Calculated properties

## CdTh(PO4)2 (P-1)
r²SCAN results
average Bader volume of Cd: 13.9 Å³
average Bader volume of Th: 16.5 Å³
average Bader volume of P: 2.7 Å³
average Bader volume of O: 13.3 Å³

## ScY6La5 (C2/m)
r²SCAN results
electron population outside the atomic regions per formula unit: 0.02

## Sn3Mg6La2 (P-62m)
r²SCAN results
density of states at the Fermi level with spin-orbit coupling: 0.17 per eV per atom

## PdCoZr4P2 (Pm)
optB88-vdW results
density of states N(E) averaged over approximately EF ± 0.2 eV: 0.720 states/eV per atom

## Au8Pd4Y (I4/mmm)
r²SCAN results
CIELAB lightness: 79
CIELAB a* (+ red, − green): 1
b* (CIELAB color): 3
metric chroma C*ab: 3

## Cu8Fe (I4/mmm)
SevenNet-0 (machine-learned potential) results
mean atomic volume: 12 Å³ per atom

## Zr3InF15 (R-3c), temp. 300 K
r²SCAN results
third-order force as a percentage of the second-order force for classical thermal displacements: 16
percentage share of four-phonon interactions in the scattering of heat-conducting phonons: 19
percentage contribution of tunneling to thermal conductivity: 34

## GaIn3P4 (P-43m)
r²SCAN results
electron density-of-states effective mass: 0.093 m_0
effective conduction band density of states (300 K): 7.1e+17 cm^-3
energy difference between the first and second conduction bands: 0.75 eV
hole eff. mass: 0.51 m_0
hole density-of-states effective mass: 1.7 m_0
effective density of states in the valence band at room temperature: 5.5e+19 cm^-3

## RhScLa (P4/nmm)
r²SCAN results
bare Drude plasma energy: 4.00 eV
lowest bare plasma energy over all polarisations: 3.57 eV
energy of the lowest-lying plasmon: 12.19 eV
percentage of solar radiation absorbed by an opaque slab: 46 %
luminous transmittance T_lum for a 10 nm thin film: 25 %
hyperbolic window width: 0.00 eV

## SnIn2CaTe4 (P2/m)
r2SCAN+rVV10 results
5s orbital population per Te atom (occupied states): 1.7
occupied Te 5s band center relative to the Fermi level: -11.37 eV
5p orbital population per Te atom (occupied states): 4.5
occupied Te 5p band center relative to the Fermi level: -2.82 eV

## ZrScTe4 (P2/m)
r2SCAN+rVV10 results
second-order elastic constant C44: 23.2 GPa
second-order elastic constant C55: 10.1 GPa
second-order elastic constant C66: 9.9 GPa
second-order elastic constant C15: 0.2 GPa
second-order elastic constant C25: -3.7 GPa
second-order elastic constant C35: 3.8 GPa

## Sr3P6O6N8 (P-3)
GW (G₀W₀@r2SCAN) results
calculated band-gap energy: 6.9 eV

## NiPtIr2 (I-4m2), (001) plane strained biaxially by -0.75%
WC results
density of states N(E) averaged over approximately EF ± 0.2 eV: 1.154 states/eV per atom
mean magnitude of the group velocity on the Fermi surface: 3.453 10⁵ m/s

## TaPbSbO6 (P-31c)
r2SCAN shifted to the HSE06 gap results
direct absorption edge (α = 1 μm⁻¹): 4.33 eV
calculated optical absorption onset relative to Eg: 1.33 eV
direct absorption edge (α = 10 μm⁻¹): 5.18 eV
direct optical absorption coefficient α at λ = 589 nm: 0.00 per μm
ideal solar cell efficiency for a 0.5 μm thick absorber with direct absorption only: 1.6 %

## KMgH3(110) [Pm-3m]/CuInO2(11-20) [R-3m] heterostructure
r2SCAN+rVV10 with HSE06 band edges results
VBO (KMgH3 relative to CuInO2): -0.34 eV
CBO (KMgH3 relative to CuInO2): 1.59 eV

## C11H15ClN2O3S (P-1)
r2SCAN+rVV10 results
mean Bader charge on carbon atoms: 0.16 e
mean Bader charge on hydrogen atoms: 0.15 e
mean Bader charge on oxygen atoms: -1.35 e
mean Bader charge on nitrogen atoms: -1.42 e
mean Bader charge on sulfur atoms: 3.22 e
mean Bader charge on chlorine atoms: -0.32 e

## LiCs2AsO4 (Cmc2_1)
HSE06 results
calculated band-gap energy: 5.8 eV

## Hf2MnCu (Fm-3m)
r²SCAN results
mean atomic volume: 16 Å³ per atom

## amorphous Zn0.9Ti0.1O1.1/MoS2 monolayer interface
dielectric-dependent PBE0 results
remark: a learned potential made the glass; this method failed its lab check
calculated insulator bandgap Eg: 3.381 eV

## Nb8Zr3Hf (R3m)
r²SCAN results
Vzz at the Hf nucleus: 0.94 ×10²¹ V/m²
electric field gradient asymmetry η at the hafnium nucleus: 0.00
abs(CQ) for Hf: 77.0 MHz
position of the highest-frequency peak in the hafnium NQR spectrum: 16.5 MHz

## TiInO (P4/nmm)
r²SCAN results
formation energy: -1.5 eV per atom

## Nb3SI6Br (P3m1)
HSE06 results
calculated smallest direct band-gap energy Eg,dir: 1.22 eV
calculated band gap with SOC: 1.12 eV
calculated spin-orbit-corrected direct band-gap energy: 1.12 eV

## VNiTe4 (C2/m)
r2SCAN+rVV10 results
net spin moment: 0.0 Bohr magnetons per atom

## BiCsGeS4 (P2_1/c), structure from r2SCAN with the rVV10 vdW correction
mBJ results
calculated smallest direct band-gap energy Eg,dir: 2.66 eV